First-principles data

Formula & Symmetry & Functional & Result \\
\hline
YbPt2B & P6222 & r²SCAN & V$_{zz}$(B) 0.98 ×10²¹ V/m²; quadrupole asymmetry parameter for boron 0.72; absolute value of eQV_zz/h at the boron nucleus 0.960 MHz; highest B NQR frequency 0.520 MHz \\
VNaRb$_2$Se$_4$ & Fddd & r²SCAN+rVV10 & V$_{zz}$(Se) 4.58 ×10²¹ V/m²; quadrupole asymmetry parameter for selenium 0.20 \\
Ga$_4$CuPdY$_2$ & Amm2 & r²SCAN & V$_{zz}$(Pd) -4.01 ×10²¹ V/m²; quadrupole asymmetry parameter for palladium 0.86; absolute value of eQV_zz/h at the palladium nucleus 64.0 MHz; highest Pd NQR frequency 17.3 MHz; V$_{zz}$(Cu) 1.48 ×10²¹ V/m²; quadrupole asymmetry parameter for copper 0.06 \\
Ga$_4$Au$_5$Sr$_2$ & Fmmm & r²SCAN & V$_{zz}$(Sr) 2.94 ×10²¹ V/m²; quadrupole asymmetry parameter for strontium 0.78; absolute value of eQV_zz/h at the strontium nucleus 21.7 MHz; highest Sr NQR frequency 3.43 MHz; V$_{zz}$(Ga) -6.46 ×10²¹ V/m²; quadrupole asymmetry parameter for gallium 0.81 \\
RuZr$_5$ & C2/m & r²SCAN & V$_{zz}$(Ru) -6.04 ×10²¹ V/m²; quadrupole asymmetry parameter for ruthenium 0.63; absolute value of eQV_zz/h at the ruthenium nucleus 67.2 MHz; highest Ru NQR frequency 18.9 MHz \\
AuCu$_2$F$_6$ & C2/c & r²SCAN+U & V$_{zz}$(Cu) -19.4 ×10²¹ V/m²; quadrupole asymmetry parameter for copper 0.07; absolute value of eQV_zz/h at the copper nucleus 103 MHz; highest Cu NQR frequency 51.7 MHz \\
SnRh$_2$RuSc$_4$ & R-3m & r²SCAN & V$_{zz}$(Sn) 2.02 ×10²¹ V/m²; quadrupole asymmetry parameter for tin 0.00 \\
BaGa2Ge2 & P-3m1 & r²SCAN & V$_{zz}$(Ba) -2.81 ×10²¹ V/m²; quadrupole asymmetry parameter for barium 0.00; absolute value of eQV_zz/h at the barium nucleus 16.0 MHz; highest Ba NQR frequency 8.01 MHz; V$_{zz}$(Ga) 1.44 ×10²¹ V/m²; quadrupole asymmetry parameter for gallium 0.00 \\
Sn$_2$Ga$_3$RhScY$_2$ & Amm2 & r²SCAN & V$_{zz}$(Y) 1.99 ×10²¹ V/m²; quadrupole asymmetry parameter for yttrium 0.45; V$_{zz}$(Sc) 0.76 ×10²¹ V/m²; quadrupole asymmetry parameter for scandium 0.19; absolute value of eQV_zz/h at the scandium nucleus 4.07 MHz; highest Sc NQR frequency 0.869 MHz \\
MgIr2Si & P4/mmm & r²SCAN & V$_{zz}$(Mg) -0.03 ×10²¹ V/m²; quadrupole asymmetry parameter for silicon 0.00 \\
Zr2ZnSi2 & C2/m & r²SCAN & V$_{zz}$(Zn) 2.86 ×10²¹ V/m²; quadrupole asymmetry parameter for zinc 0.43; absolute value of eQV_zz/h at the zinc nucleus 8.43 MHz; highest Zn NQR frequency 2.45 MHz \\
VIrPdS$_4$ & Imma & r²SCAN & V$_{zz}$(V) -4.53 ×10²¹ V/m²; quadrupole asymmetry parameter for vanadium 0.40; absolute value of eQV_zz/h at the vanadium nucleus 5.69 MHz; highest V NQR frequency 1.20 MHz \\